DFT results

- TiCo₆Ge₆ in No. 191: PET-OMat-S (machine-learned potential) volume of the conventional unit cell (Z = 1) 168.7 Å³
- Sr₄Ag₃Sn in No. 25: r²SCAN unit cell volume (8 atoms) 261.7 Å³, volume per atom 32.71 Å³
- Nb₄Ru₂CoCu in No. 38: PET-OMat-S (machine-learned potential) conventional cell volume (16 atoms) 248.0 Å³
- Hf₃TaVSi₃N in No. 162: r²SCAN unit-cell volume 265.9 Å³, number of formula units Z 2
- Hf2Ta2CN3 in P4mm: revTPSS cell volume (8 atoms) 89.42 Å³, volume per atom 11.18 Å³
- ordered Hf₀.₅Zr₀.₅N in No. 187: PBEsol unit cell volume (4 atoms) 46.40 Å³
- NbMo6 in R-3: r²SCAN unit cell volume (hexagonal axes) 334.5 Å³, number of atoms in the cell 21
- SrIr₂In₂ in No. 139: r²SCAN conventional cell volume (Z = 2) 224.7 Å³
- SnPbSi₈Ge₈C₂ in No. 1: PET-OMat-S (machine-learned potential) cell volume 411.9 Å³, number of formula units Z 1, volume per atom 20.59 Å³
- NiGeO₃ in No. 14: r2SCAN+U volume of the conventional unit cell 445.2 Å³, number of formula units Z 8
- ScZrAl in P4/nmm: optB86b-vdW volume of the conventional unit cell (6 atoms) 123.7 Å³
- ordered ZnSe₀.₂₅S₀.₇₅ in No. 215: revPBE+D3(BJ) volume of the unit cell 159.3 Å³, number of atoms in the cell 8, volume per atom 19.91 Å³
- B11 TiAu in No. 129: vdW-DF-C09 volume of the unit cell (Z = 2) 66.23 Å³, volume per atom 16.56 Å³
- Ca₄PbSeI₂ in No. 10: SevenNet-0 (machine-learned potential) (remark: doubtful: it relaxed to a cell whose proportions differ from the given one's by over 8%) unit cell volume 263.6 Å³, number of formula units Z 1
- ScMgCuAg in No. 216: r²SCAN cell volume (Z = 4) 280.0 Å³
- RbSrF₃ in No. 62: r²SCAN volume of the unit cell 376.0 Å³, number of formula units Z 4, volume per atom 18.80 Å³
- NaInO₂ in No. 166: PET-OMat-S (machine-learned potential) unit cell volume (hexagonal axes, 12 atoms) 154.8 Å³, volume per atom 12.90 Å³
- SrPd in No. 63: r²SCAN volume of the conventional unit cell (8 atoms) 217.0 Å³
- Sr₂BiInO₆ in No. 201: r²SCAN volume of the conventional unit cell (Z = 4) 572.8 Å³
- RuTlF₆ in No. 166: PBEsol unit cell volume (hexagonal axes) 383.4 Å³, number of formula units Z 3
- Ag₄SnBi in No. 123: PET-OMat-S (machine-learned potential) volume of the conventional unit cell 128.9 Å³, number of formula units Z 1
- BaAu2GeSe2S2 in C2: r2SCAN+rVV10 unit-cell volume (16 atoms) 416.8 Å³
- Mn₂CuCoSe₄ in No. 111: PBEsol (remark: doubtful) unit cell volume 169.1 Å³, number of formula units Z 1
- SrGaGeH in No. 156: PET-OMat-S+D3(BJ) (machine-learned potential) conventional cell volume (Z = 1) 74.80 Å³, volume per atom 18.70 Å³